Computed values

Lu3AlO6 [R-3] by r2SCAN+rVV10 -> unit cell volume (hexagonal axes) 741.0 Å³, number of atoms in the cell 60
HfSi2C3 [Imm2] by r2SCAN -> unit cell volume (Z = 2) 144.2 Å³, volume per atom 12.01 Å³
CdZn4S2Te3 [R3m] by Stillinger-Weber (force field) -> unit cell volume (hexagonal axes) 776.7 Å³, number of atoms in the cell 30
ScAu2 [I4/mmm] by PBEsol -> unit cell volume 106.9 Å³, number of formula units Z 2
Si2Te [Cmcm] by r2SCAN+D4 -> unit cell volume (Z = 4) 312.5 Å³
VBiAl2O6 [R3] by PET-OMat-S (machine-learned potential) -> unit cell volume (hexagonal axes) 318.7 Å³, number of formula units Z 3
Na2HfCl2Br4 [C2/m] by r2SCAN (remark: doubtful: two programs disagree under PBEsol) -> unit cell volume (18 atoms) 548.4 Å³
Ta7Mo2In [Cmcm] by r2SCAN+rVV10 -> unit cell volume 718.4 Å³, number of atoms in the cell 40
IrGe [Pnma] by PET-OMat-S (machine-learned potential) -> unit cell volume (Z = 4) 128.1 Å³, volume per atom 16.01 Å³
Hf2Ta4Rh5Ir2Sb7 [C2] by MS2 -> unit cell volume (40 atoms) 816.0 Å³
HgZnSeS [R3m] by HSE06 -> unit cell volume (hexagonal axes) 293.6 Å³, number of formula units Z 3, volume per atom 24.47 Å³
MnRu8Pt2Pd [Amm2] by MACE-MPA-0 (machine-learned potential) (remark: not the ground state) -> unit cell volume 340.7 Å³, number of formula units Z 2, volume per atom 14.19 Å³